Computed values

[r2SCAN+rVV10] rubidium silver thorium selenide (Rb₂Ag₂ThSe₄) (C2/m, #12): electron effective mass = 0.74 m₀